First-principles data

Task: estimate the r2SCAN+U result for a (010) slab of kotoite-type trinickel diborate (top layer O, then half a layer of B, 2 O and 3 Ni).
Answer: outward relaxation of surface O atoms relative to the slab center -0.14 angstrom

Task: estimate the DFT-r2SCAN result for the (001) surface of D022 VPd3 (I4/mmm) (ending in half a plane of Pd over VPd).
Answer: outward relaxation of surface Pd atoms relative to the slab center -0.32 angstrom

Task: estimate the DFT-r2SCAN result for the (001) surface of Pb2As3O6Br (P21/m) (ending in Br over As).
Answer: outward relaxation of surface Br atoms relative to the slab center -0.14 angstrom

Task: estimate the DFT-r2SCAN result for a (110) slab of beta-wolfram (top layer half a layer of W, then W).
Answer: outward relaxation of surface W atoms relative to the slab center -0.25 angstrom

Task: estimate the DFT-r2SCAN result for a (100) slab of Sc₃InS (Pnma, orthorhombic) (top layer Sc, then In).
Answer: outward relaxation of surface Sc atoms relative to the slab center -0.24 angstrom

Task: estimate the DFT-r2SCAN result for a (100) slab of Ca₃Ga₂P₄ (C2/c, monoclinic) (top layer half a layer of Ca, then P).
Answer: outward relaxation of surface Ca atoms relative to the slab center -0.28 angstrom

Task: estimate the DFT-r2SCAN result for a (102) slab of TmBi₂O₄Br (P4/mmm, tetragonal) (top layer O, then O and Bi).
Answer: outward relaxation of surface O atoms relative to the slab center -0.27 angstrom

Task: estimate the DFT-r2SCAN result for a (100) slab of TiPdGe (Pnma, orthorhombic) (top layer Ti, then Pd).
Answer: outward relaxation of surface Ti atoms relative to the slab center -0.45 angstrom